First-principles data

Formula, Space group, Method, Re εr at 633 nm wavelength, "Optical dielectric constant (imaginary part, 633 nm)"
Sr₂ZnPtO₆, "I4/m, tetragonal", r²SCAN, 2.1, 2.5
BaCuAg, P-6m2, r²SCAN, -6.9, 13
Er3NiSi3, C2/m, r²SCAN, 6.0, 14
Ni₃Cu₂, "R-3m, rhombohedral", r²SCAN, -14, 19
Cu6Al, R-3, r²SCAN, -13, 5.8
Ti₄GaN₂, "Cmcm, orthorhombic", r²SCAN, 1.3, 17
CaMg₃Ga, "P2₁/m, monoclinic", r²SCAN, -9.0, 27
CoPdAl₂, "P4/mmm, tetragonal", r²SCAN, 0.43, 7.5
HfZrCO, R3m, r²SCAN, -2.0, 9.1
La₂Au₂Bi, "P4/mbm, tetragonal", r2SCAN+rVV10, -4.2, 18
HfMnRuPt, "F-43m, cubic", r²SCAN, 4.0, 18
La₂Pt₉Ga, "Cmmm, orthorhombic", r²SCAN, -5.8, 28
SrNiIn₅, "P4/mmm, tetragonal", r²SCAN, -15, 27
TaPt3Zn2, P4/mmm, r²SCAN, -6.0, 24
SrLa₇, "Fm-3m, cubic", r²SCAN, -12, 18
Ti₃ON₃, "I-43m, cubic", r²SCAN, 7.4, 1.8
La₄SiAsTe₂, "P2/m, monoclinic", r2SCAN+rVV10, 6.5, 5.4
Sc₃RhGaAl₂Si₂, "Amm2, orthorhombic", r²SCAN, 9.4, 21
ScGa, "Cmmm, orthorhombic", r²SCAN, 7.0, 18
Zr₁₀GeBi₆, "P-31m, trigonal", r²SCAN, 1.8, 19
W₂FePt, "P4/mmm, tetragonal", r²SCAN, -3.0, 31
Ca₂ZnSb, "Amm2, orthorhombic", r2SCAN+rVV10, 14, 18
Zr₅BBi₃, "P6₃/mcm, hexagonal", r²SCAN, 5.0, 22
ScZrMnCo₃, "R3m, rhombohedral", r²SCAN, -0.04, 28